First-principles data

ScAlN2 (C2/m)
functional: PET-OMat-S (machine-learned potential)
unit cell volume: 161.6 Å³
number of formula units Z: 4

tetragonal InGaN2 (P-4m2, #115)
functional: GFN1-xTB (tight binding)
unit cell volume: 59.33 Å³
number of formula units Z: 1